Computed values

[r2SCAN+rVV10 shifted to the HSE06 gap] Tb₄OsBr₄ (space group No. 15) (remark: 4f levels left out): computed absorption onset relative to the band gap = 0.23 eV, energy at which direct absorption first reaches 10 per micrometre = 1.88 eV, absorption coefficient at 589 nm from direct transitions = 15 per μm, ideal solar conversion efficiency of a 0.5 micron thick PV cell without phonon-assisted absorption = 27.2 %
[r2SCAN+rVV10 shifted to the HSE06 gap] C28H26Cu2N6S4 (space group P-1): computed absorption onset relative to the band gap = 0.09 eV, energy at which direct absorption first reaches 10 per micrometre = 3.90 eV, absorption coefficient at 589 nm from direct transitions = 0.25 per μm, ideal solar conversion efficiency of a 0.5 micron thick PV cell without phonon-assisted absorption = 15.7 %
[r2SCAN shifted to the HSE06 gap] Ca₈P₅Cl (space group No. 82): computed absorption onset relative to the band gap = 0.19 eV, energy at which direct absorption first reaches 10 per micrometre = 2.78 eV, absorption coefficient at 589 nm from direct transitions = 0.00 per μm, ideal solar conversion efficiency of a 0.5 micron thick PV cell without phonon-assisted absorption = 11.1 %
[r2SCAN shifted to the HSE06 gap] LiNb₃Cl₈ (space group No. 64): computed absorption onset relative to the band gap = 0.01 eV, energy at which direct absorption first reaches 10 per micrometre = 1.47 eV, absorption coefficient at 589 nm from direct transitions = 0.00 per μm, ideal solar conversion efficiency of a 0.5 micron thick PV cell without phonon-assisted absorption = 21.8 %
[r2SCAN shifted to the HSE06 gap] MnCm6Si2S14 (space group P3): computed absorption onset relative to the band gap = 0.08 eV, energy at which direct absorption first reaches 10 per micrometre = 3.11 eV, absorption coefficient at 589 nm from direct transitions = 0.00 per μm, ideal solar conversion efficiency of a 0.5 micron thick PV cell without phonon-assisted absorption = 8.6 %
[r2SCAN+rVV10 shifted to the HSE06 gap] Cs₂CuNbSe₄ (space group No. 70): computed absorption onset relative to the band gap = 0.37 eV, energy at which direct absorption first reaches 10 per micrometre = 3.04 eV, absorption coefficient at 589 nm from direct transitions = 0.00 per μm, ideal solar conversion efficiency of a 0.5 micron thick PV cell without phonon-assisted absorption = 4.8 %
[r2SCAN shifted to the HSE06 gap] Li₃As₁₁ (space group No. 8): computed absorption onset relative to the band gap = 0.72 eV, energy at which direct absorption first reaches 10 per micrometre = 2.49 eV, absorption coefficient at 589 nm from direct transitions = 3.4 per μm, ideal solar conversion efficiency of a 0.5 micron thick PV cell without phonon-assisted absorption = 13.9 %
[r2SCAN+rVV10 shifted to the HSE06 gap] Li₂TlReBr₈ (space group No. 2): computed absorption onset relative to the band gap = 0.09 eV, energy at which direct absorption first reaches 10 per micrometre = 1.25 eV, ideal solar conversion efficiency of a 0.5 micron thick PV cell without phonon-assisted absorption = 16.0 %